Calculated properties

Within hybrid DFT (HSE06), Lu3O4Cl (Cm) is found to have a computed Eg of 5.3 eV.